According to PET-OMAD-S (machine-learned potential), CuHg2GaS4 [No. 82] has a unit cell volume of 343.5 Å³ and a number of formula units Z of 2.

According to r²SCAN, ZrTi [No. 38] has a unit cell volume of 407.8 Å³ and a number of formula units Z of 10.